Computed values

- tetragonal Ta₂Ag₂BaO₇ [#139]: DFT-r2SCAN number of 4d electrons per silver atom in filled states 9.9, occupied Ag 4d band center relative to the valence band maximum -1.89 eV, number of 5p electrons per barium atom in filled states 5.9, occupied Ba 5p band center relative to the valence band maximum -10.23 eV, number of 5d electrons per tantalum atom in filled states 2.4, occupied Ta 5d band center relative to the valence band maximum -3.92 eV
- Ca2VO4Cl [Pbcm], Cl on O's site, site 8e at 0.46 0.23 0.62: DFT-HSE06 (0/+) level relative to the valence band maximum 2.78 eV, (0/+) level's depth below the conduction band minimum 2.15 eV
- orthorhombic VBa₂N₃ [#64]: DFT-r2SCAN highest phonon frequency ω_max 913 1/cm, phonon band centre 311 1/cm, θD (from mean phonon frequency) 596 K, widest gap in the phonon density of states 160 1/cm, zero-point energy 57.8 meV atom⁻¹, constant-volume specific heat (Cv, 298 K) 0.326 J/g·K
- orthorhombic AlGa₂Mn₃ [#65]: DFT-r2SCAN distance from Ga to its farthest first-shell neighbor 2.709 Å